Calculated properties

Task: estimate the r2SCAN meta-GGA result for MnCuAu$_2$ in P4/mmm.
Answer: site moments (Mn) 4.19 μB and site moments (Au) 0.06 μB